Simulation summary

Calculations on Mg2(BO3)F (Pnma) with r2SCAN with HSE06 band edges (remark: only lower bounds) yield an n-type pinning energy below the conduction band minimum of 1.75 eV.
Calculations on RaCaI4 (P2/c) with r2SCAN+rVV10 yield an energy above hull (E_hull) of 46 meV per atom, a crystal binding energy relative to isolated atoms of 3.53 eV per atom, a density of 4.76 g/cc and a SOC-corrected formation energy of -1.892 eV per atom.